Calculated properties

* BaAs₂ (Pc, #7): GGA-PBE cell volume V (18 atoms) 545.2 Å³